First-principles data

With r2SCAN+SOC, we obtain for mobile electrons in AgBiSeS [P6$_{3}$mc] (remark: The undoped crystal's own electrons and holes change the coefficient by 10 μV/K or more up to 10¹⁸ per cm³ at 600 K and up to 10¹⁹ at 900 K, and the second set's often at heavier doping and lower temperature too. Those values hang on the gap, and on giving electrons and holes the same relaxation time. r2SCAN usually makes a gap too narrow. HSE06 gives these bands a gap of 0.85 eV) a Seebeck coefficient α for a doping density of 1e+18/cm³ at 600 K of -422 μV K⁻¹, a Seebeck coefficient α for a doping density of 1e+19/cm³ at 600 K of -265 μV K⁻¹, a Seebeck coefficient α for a doping density of 1e+20/cm³ at 600 K of -112 μV K⁻¹ and a Seebeck coefficient α for a doping density of 1e+21/cm³ at 600 K of -43 μV K⁻¹.

With r2SCAN+SOC, we obtain for electrons in pyrite-type NiAs2 [Pa-3] (remark: The undoped crystal's own electrons and holes change the coefficient by 10 μV/K or more up to 10²¹ per cm³ at 300 K, up to 10²¹ at 600 K and up to 10²¹ at 900 K, and the second set's often at heavier doping and lower temperature too. Those values, of which some even have their sign reversed, hang on the overlap, and on giving electrons and holes the same relaxation time. r2SCAN can close a real gap. HSE06 gives these bands no gap) a Seebeck coefficient α for a doping density of 1e+18/cm³ at 600 K of 40 μV K⁻¹, a Seebeck coefficient α for a doping density of 1e+19/cm³ at 600 K of 40 μV K⁻¹, a Seebeck coefficient α for a doping density of 1e+20/cm³ at 600 K of 38 μV K⁻¹ and a Seebeck coefficient α for a doping density of 1e+21/cm³ at 600 K of 9 μV K⁻¹.

Calculations on valence-band holes in C$_{4}$H$_{6}$FKN$_{2}$O$_{6}$S [P$\bar{1}$] with HSE06+SOC (remark: The holes are so heavy that they may hop rather than move in bands, which the calculation assumes) yield a Seebeck coefficient α for a doping density of 1e+18/cm³ at 600 K of 758 μV K⁻¹, a Seebeck coefficient α for a doping density of 1e+19/cm³ at 600 K of 560 μV K⁻¹, a Seebeck coefficient α for a doping density of 1e+20/cm³ at 600 K of 361 μV K⁻¹ and a Seebeck coefficient α for a doping density of 1e+21/cm³ at 600 K of 155 μV K⁻¹.

Calculations on free holes in Zn<sub>4</sub>KSb<sub>3</sub>O<sub>12</sub> [R3] with r2SCAN+SOC (remark: The holes are so heavy that they may hop rather than move in bands, which the calculation assumes) yield a Seebeck coefficient α for a doping density of 1e+18/cm³ at 600 K of 862 μV K⁻¹, a Seebeck coefficient α for a doping density of 1e+19/cm³ at 600 K of 664 μV K⁻¹, a Seebeck coefficient α for a doping density of 1e+20/cm³ at 600 K of 466 μV K⁻¹ and a Seebeck coefficient α for a doping density of 1e+21/cm³ at 600 K of 267 μV K⁻¹.

With r2SCAN+SOC, we obtain for valence-band holes in YMgInS$_{4}$ [Imma] (remark: The undoped crystal's own electrons and holes change the coefficient by 10 μV/K or more up to 10¹⁸ per cm³ at 900 K, and the second set's often at heavier doping and lower temperature too. Those values hang on the gap, and on giving electrons and holes the same relaxation time. r2SCAN usually makes a gap too narrow. HSE06 gives these bands a gap of 1.69 eV) a Seebeck coefficient α for a doping density of 1e+18/cm³ at 600 K of 701 μV K⁻¹, a Seebeck coefficient α for a doping density of 1e+19/cm³ at 600 K of 503 μV K⁻¹, a Seebeck coefficient α for a doping density of 1e+20/cm³ at 600 K of 309 μV K⁻¹ and a Seebeck coefficient α for a doping density of 1e+21/cm³ at 600 K of 138 μV K⁻¹.

Calculations on electrons in Lu2CCl2 [R-3m] with r2SCAN+SOC (remark: The undoped crystal's own electrons and holes change the coefficient by 10 μV/K or more up to 10¹⁸ per cm³ at 900 K, and the second set's often at heavier doping and lower temperature too. Those values hang on the gap, and on giving electrons and holes the same relaxation time. r2SCAN usually makes a gap too narrow. HSE06 gives these bands a gap of 1.68 eV) yield a Seebeck coefficient α for a doping density of 1e+18/cm³ at 600 K of -665 μV K⁻¹, a Seebeck coefficient α for a doping density of 1e+19/cm³ at 600 K of -467 μV K⁻¹, a Seebeck coefficient α for a doping density of 1e+20/cm³ at 600 K of -269 μV K⁻¹ and a Seebeck coefficient α for a doping density of 1e+21/cm³ at 600 K of -82 μV K⁻¹.

Calculations on p-type carriers in monoclinic (NH₄)₂SrFe(CN)₆·2H₂O [C2/c] with r2SCAN+SOC (remark: The holes are so heavy that they may hop rather than move in bands, which the calculation assumes) yield a Seebeck coefficient α for a doping density of 1e+18/cm³ at 600 K of 799 μV K⁻¹, a Seebeck coefficient α for a doping density of 1e+19/cm³ at 600 K of 600 μV K⁻¹, a Seebeck coefficient α for a doping density of 1e+20/cm³ at 600 K of 402 μV K⁻¹ and a Seebeck coefficient α for a doping density of 1e+21/cm³ at 600 K of 206 μV K⁻¹.

With r2SCAN+SOC, we obtain for mobile electrons in ZnTa$_{2}$O$_{6}$ [C2/m] a Seebeck coefficient α for a doping density of 1e+18/cm³ at 600 K of -824 μV K⁻¹, a Seebeck coefficient α for a doping density of 1e+19/cm³ at 600 K of -626 μV K⁻¹, a Seebeck coefficient α for a doping density of 1e+20/cm³ at 600 K of -428 μV K⁻¹ and a Seebeck coefficient α for a doping density of 1e+21/cm³ at 600 K of -232 μV K⁻¹.